Calculations on the F_O defect in Sr3WO6 (R-3) (site 18f at 0.03 0.18 0.41) with r²SCAN with HSE06 band edges (remark: further charges may be stable) yield an emission width at 300 K (hole capture at charge 0) of 0.70 eV. With r2SCAN meta-GGA, we obtain for the (001) surface of ZnAl2Se3S (P1) (ending in half a plane of Al over Se, from the bulk band edges) a surface electron affinity of 4.7 eV. Calculations on PaS3 (P21/m) with r²SCAN+rVV10 yield a mean Bader basin volume (Pa) of 18.1 Å³ and a mean Bader basin volume (S) of 24.4 Å³. Calculations on mobile electrons in NaCl-type SrS with r²SCAN with spin–orbit coupling yield a Seebeck coefficient at 300 K (doping 1e+18 per cm³) of -497 μV/K, a Seebeck coefficient at 300 K (doping 1e+19 per cm³) of -301 μV/K, a Seebeck coefficient at 300 K (doping 1e+20 per cm³) of -126 μV/K and a Seebeck coefficient at 300 K (doping 1e+21 per cm³) of -32 μV/K. Calculations on the SrZn2InGa (100) surface (I4mm) (4.4 Å film) with HSE06 hybrid DFT yield a work function of 3.4 eV. With r2SCAN meta-GGA, we obtain for Hf2TiBi2 (Cmc21) a states at the Fermi level per eV per atom of its element (Hf 5d) of 0.69, a states at the Fermi level per eV per atom of its element (Ti 3d) of 1.18, a states at the Fermi level per eV per atom of its element (Bi 6s) of 0.015 and a states at the Fermi level per eV per atom of its element (Bi 6p) of 0.20. With r²SCAN+rVV10, we obtain for P4/mmm TiAl(001) on Pmn21 Cu2MgSiSe4(110) (remark: this method failed a lab check: work of separation) a work of separation of 2.85 J/m². Calculations on Nd(ClO4)3 (P63/m) with r2SCAN meta-GGA (remark: 4f levels left out) yield an energy above hull of 106 meV/atom and a density of 3.33 g/cm³. Calculations on Ca2Bi (I4/mmm) with r²SCAN+rVV10 yield a calculated band gap of 0.1 eV. With DFT (PBEsol), we obtain for MnIr5Al4 (P4/mmm) a density of states within about 0.2 eV of the Fermi level of 0.260 states/eV per atom, a spin polarisation near the Fermi level of 57.80 %, a largest spin moment on one atom of 3.598 μB and an orbital moment of the most magnetic element of 0.051 μB. With r²SCAN+rVV10, we obtain for Cs3YbBr6 (P42/m) a net moment of 0.0 μB/atom. Calculations on CaMoN2 (P63/mmc) with HSE06 hybrid DFT yield a calculated least direct gap of 1.73 eV and a calculated band gap with spin-orbit coupling of 0.47 eV.